{"compound": "ScFe4Ga8", "space_group": "No. 139", "method": "r2SCAN", "energy of the lowest non-altermagnetic order relative to the lowest altermagnetic order [meV per magnetic atom]": -40.8}